| Formula | Space group | Case | measured | Theory | Remark | Result |
|---|---|---|---|---|---|---|
| Ni2FeSe4 | #12 | - | - | DFT-r2SCAN | - | EFG tensor eigenvalue V_zz for Ni 0.89 ×10²¹ V/m²; electric field gradient asymmetry η at the nickel nucleus 0.46; absolute value of eQV_zz/h at the nickel nucleus 3.50 MHz; position of the highest-frequency peak in the nickel NQR spectrum 1.81 MHz; EFG tensor eigenvalue V_zz for Fe -3.54 ×10²¹ V/m²; electric field gradient asymmetry η at the iron nucleus 0.39 |
| Mo4Se7S | #160 | freestanding sheet, 2-layer | - | r²SCAN+D3(BJ) | - | cleaving energy 0.45 J/m^2 |
| CsRbNiIrO6 | #166 | - | - | DFT-r2SCAN | the magnetic order is undecided | largest local moment 1.74 μ_B; μ_0M 0.00 T; absolute spin polarisation at the Fermi level 0.00 %; FM stabilisation energy against the most favourable competing order -4 meV per magnetic atom |
| GeH3BCl5NSi | #11 | under 1 GPa | - | rVV10 | - | harmonic mean of the directional hole effective masses 2.139 m_0 |
| LaMn2SiN | #63 | Fe dopant on a Mn site (Fe_Mn), 1 out of 12 | - | DFT-HSE06 | not the ground state | density of states within about 0.4 eV of the Fermi energy 0.315 states/eV per atom; spin polarisation near the Fermi level -0.82 %; total spin magnetic moment of the cell 37.85 μ_B; maximum site-projected spin moment 3.127 μ_B |
| Bi2NiO6 | P42/mnm | - | - | r²SCAN+U | - | lattice vibrational free energy at 50 K 61 meV/atom; lattice vibrational free energy at 100 K 59 meV/atom; lattice vibrational free energy at 200 K 49 meV/atom; lattice vibrational free energy at 298 K 31 meV/atom; lattice vibrational free energy at 600 K -62 meV/atom; lattice vibrational free energy at 1000 K -241 meV/atom |
| LiTlTeSe3 | Cmcm | - | - | r²SCAN+rVV10 | - | calculated E_g (with SOC) 0.00 eV |
| PbRuF6 | P-1 | - | - | DFT-r2SCAN | - | calculated smallest valence-to-conduction band separation at the same k-point 0.60 eV; calculated E_g (with SOC) 0.47 eV |
| β-tantalum hemihydride | - | - | - | DFT-r2SCAN | - | shear elastic modulus 72.7 GPa; Young's modulus of elasticity 196 GPa; negative ratio of transverse to axial strain 0.35; mass density 15.6 g/cm³; bulk modulus 212 GPa; universal elastic anisotropy index 0.18 |
| U2TiS5 | Pnma | - | - | DFT-r2SCAN | has imaginary modes; may be too low, without LO-TO splitting | maximum phonon frequency 345 1/cm |
| zinc monosulfide (ZnS) | #156 | - | ZnS (phase not stated): cohesive energy 3.18 eV per atom (bulk 3D crystal); ZnS (α, P63mc): density 3.98 g/cm³ (300 K) | DFT-r2SCAN | - | energy above hull (E_hull) 0.0 meV/atom; atomization energy per atom 3.19 eV atom⁻¹; mass density 4.13 g/cm³ |
| C2H2N4O12 | P21/c | - | - | HSE06+D3(BJ) | - | calculated E_g 5.94 eV |